Task: estimate the CCSD(T) embedded in RPA+ result for a neutral oxygen vacancy in garnet Y3Al5O12 (neutral charge state) (remark: this method missed its lab check).
Answer: defect formation energy (DFE) w.r.t. one half of a free O2 molecule 7.26 eV

Task: estimate the r2SCAN+rVV10 shifted to the HSE06 gap result for CsKS2SeTi [C2/m].
Answer: n∞ 2.07, ion-clamped dielectric constant 4.30, n at 589 nm 2.23, double refraction at long wavelengths 0.228, birefringence at 589 nm 0.276 and E_onset (direct absorption, α = 1/μm) 2.44 eV

Task: estimate the r2SCAN meta-GGA result for Er2SiO4Se [Pbcm].
Answer: ΔEf -3.32 eV/atom

Q: What does r2SCAN meta-GGA give for ordered PdGa0.25Al0.75 [R-3m]?
A: The absorption cross section per particle volume (C_abs/V) for a small sphere immersed in water, 400 to 700 nm is 34 μm²/μm³ and the absorption cross section per particle volume (C_abs/V) for a small sphere immersed in water, 700 to 1350 nm is 1.1 μm²/μm³.

Task: estimate the r2SCAN meta-GGA result for Cu3(P2O7)2 [P-1].
Answer: elastic tensor component C44 43.3 GPa, elastic tensor component C55 50.5 GPa, elastic tensor component C66 31.2 GPa, elastic tensor component C14 -0.6 GPa, elastic tensor component C15 -27.4 GPa and elastic tensor component C16 -3.8 GPa

Q: What does r2SCAN+U give for In2CrPuO8 [Cmmm]?
A: The saturation magnetic polarisation Js is 0.31 T.

Q: What does r2SCAN+rVV10 give for HoRb2Se4Sm [P2/m]?
A: The mean atomic volume is 30.5 Å3/atom.

Task: estimate the r2SCAN+rVV10 result for zircon-type ZrSiO4(110) with an α-SeO2(100) overlayer.
Answer: work of separation 0.480 J/m2, shortest distance across the interface 2.30 Å and interfacial dipole shift -0.289 eV

Task: estimate the r2SCAN meta-GGA result for SrLu2O4 [Fd-3m].
Answer: modulus of rigidity 42.0 GPa, tensile modulus 113 GPa, negative ratio of transverse to axial strain 0.35, volumetric mass density 7.51 g cm⁻³, bulk modulus B 125 GPa and elastic anisotropy (universal index) 1.1

Q: What does Eliashberg theory (on r2SCAN's linear response, with PBEsol's spin-orbit correction) give for MoTa4 [I4/m]?
A: The Sommerfeld coefficient γ (r2SCAN, SOC-corrected where applicable) is 21.64 mJ/(mol K²), the anisotropic Eliashberg Tc with the r2SCAN functional (incl. SOC correction, if any) is 4.2 K, the total EPC strength is 0.69, the isotropic Migdal–Eliashberg critical temperature is 4.0 K, the r2SCAN Fermi-surface spread of the superconducting gap Δk, including any spin-orbit correction is 34 % and the London magnetic penetration depth of the defect-free crystal (r2SCAN plus any SOC correction) is 44 nm.

Q: What does r2SCAN+U+rVV10 give for Cl6CsRb2V [P2_1/m]?
A: The average spin moment per V atom including induced moments is 2 μB.

Task: estimate the r2SCAN shifted to the HSE06 gap result for AsNaO6U [P-1].
Answer: E_onset (direct absorption, α = 1/μm) 4.67 eV, calculated absorption onset energy minus bandgap 0.29 eV, E_onset (direct absorption, α = 10/μm) 5.38 eV, direct absorption coefficient at 589 nm 0.00 per μm and ideal PCE at 0.5 μm absorber thickness (direct transitions only) 0.0 %

Q: What does r2SCAN meta-GGA give for NbO7Y3 [P-1]?
A: The modulus of rigidity is 85.3 GPa, the tensile modulus is 218 GPa, the negative ratio of transverse to axial strain is 0.28, the volumetric mass density is 5.37 g cm⁻³, the bulk modulus B is 160 GPa and the elastic anisotropy (universal index) is 0.22.
Measurements on NbO7Y3 (Fm-3m) find a Young's modulus of 236 GPa.

Task: estimate the r2SCAN+U result for CrMnO8Sb2 [Cmmm].
Answer: me* along c 2.2 m_e, effective electron mass in the b direction 8.3 m_e and electron effective mass me* along the a direction 8.7 m_e

Q: What does HSE06 hybrid DFT give for Cl8Pu2V [C2/m]?
A: The highest Pu on-site moment magnitude within atom-centered spheres is 4.70 μB and the highest V on-site moment magnitude within atom-centered spheres is 2.51 μB.

Task: estimate the r2SCAN meta-GGA result for Cl2EuH2Sr [P4mm].
Answer: electron DOS mass mde 0.40 m_e, CB effective density of states at room temperature 6.3e+18 cm⁻³, splitting between the lowest CB and the next like-spin CB 0.93 eV, opposite-spin CB edge relative to the overall CB minimum 0.19 eV, hole density-of-states effective mass 45 m_e and effective density of states at the valence band edge at room temperature 7.6e+21 cm⁻³

Q: What does r2SCAN meta-GGA give for Al6PtZn2(011) [Immm] (Al termination above Zn, Al and Al)?
A: The electron work function is 4.45 eV.

Q: What does HSE06 hybrid DFT give for RuB [P63/mmc]?
A: The mean atomic volume is 9.9 Å3/atom.

Task: estimate the r2SCAN meta-GGA result for a neutral titanium vacancy in AsRhTi [Pnma] (μ_Ti at the Ti-rich limit).
Answer: unrelaxed defect formation energy 2.93 eV and change in total magnetic moment 0.0 μB

Q: What does r2SCAN meta-GGA give for the (001) surface of YRh4ZnIn2 [P4/mmm] (ending in half a plane of ZnIn over 2 Rh)?
A: The electron work function is 4.15 eV.

Task: estimate the rigid-ion Morse (force field) result for rock salt zinc(II) oxide [Fm-3m] (-0.5% uniaxial deformation along [001]).
Answer: lowest Γ-point phonon frequency excluding acoustic modes (imaginary reported as negative) 325.4 cm⁻¹

Q: What does MACE-MPA-0+D3(BJ) (machine-learned potential) give for LuO2P2YZn2 [P2/m]?
A: The bulk modulus K is 110 GPa.

Task: estimate the HISS result for Fe7Pd [R-3m].
Answer: mean atomic volume 13.1 Å3/atom

Q: What does r2SCAN meta-GGA give for N6Pa2Pu3Zr [C2/m]?
A: The calculated band gap including spin-orbit coupling is 0.00 eV.